Task: estimate the PBEsol result for BGa4P4Sb (R3m).
Answer: cell volume per atom 19.8 Å³/atom

Task: estimate the GW (G0W0@HSE06) result for tetragonal AsCuIn2S2 (No. 119).
Answer: Z(VBM) 0.73 and Z factor at the conduction band edge 0.79

Task: estimate the r²SCAN result for tetragonal AuGdPdSi2 (No. 119).
Answer: (Vxx − Vyy)/Vzz at the Gd site 0.04 and (Vxx − Vyy)/Vzz at the Pd site 0.01

Task: estimate the r²SCAN result for cubic MgPdTe (No. 216).
Answer: mass density 6.67 g cm⁻³, cohesive energy 3.44 eV/atom and total DOS at the Fermi energy 0.032 per eV per atom

Q: What does LDA give for MoCoPt2 (Cmcm) (remark: doubtful: it includes the strain energy of another functional's geometry)?
A: The formation energy per atom is -0.19 eV/atom.

Task: estimate the r²SCAN with spin–orbit coupling result for p-type carriers in orthorhombic N2O3Zr3 (No. 63).
Answer: thermopower at 600 K for a doping level of 1e+18 cm⁻³ 775 μV K⁻¹, thermopower at 600 K for a doping level of 1e+19 cm⁻³ 577 μV K⁻¹, thermopower at 600 K for a doping level of 1e+20 cm⁻³ 381 μV K⁻¹ and thermopower at 600 K for a doping level of 1e+21 cm⁻³ 198 μV K⁻¹

Task: estimate the r²SCAN result for Ir-193 Moessbauer spectrometry of orthorhombic Cr3Ir2Rh (No. 74).
Answer: ⟨δ⟩ relative to Ir metal 1.17 mm/s

Task: estimate the r²SCAN result for monoclinic As3Cu2Mg3O12 (No. 15).
Answer: stiffness coefficient c44 25.1 GPa, stiffness coefficient c55 58.2 GPa, stiffness coefficient c66 58.1 GPa, stiffness coefficient c15 34.0 GPa, stiffness coefficient c25 13.0 GPa and stiffness coefficient c35 -11.5 GPa

Q: What does HSE06 give for monoclinic ordered Pd5Mg0.5Zn0.5 (No. 12)?
A: The formation energy per atom is -0.37 eV/atom.

Q: What does r²SCAN give for trigonal Ba3InO9Te2 (No. 164)?
A: The visible transmittance T_vis at a film thickness of 10 nm is 68 %, the width of the photon-energy range with hyperbolic dispersion is 0.00 eV and the interband ε2 averaged over 800–2500 nm is 0.72.

Q: What does HSE06 give for trigonal CsMo2O8Sc (No. 164)?
A: The calculated bandgap energy is 5.21 eV.

Task: estimate the r²SCAN result for AgAuZn5 (P4/mmm).
Answer: CIELAB lightness L* 92, a* value -1, CIELAB b* 3 and CIELAB chroma 3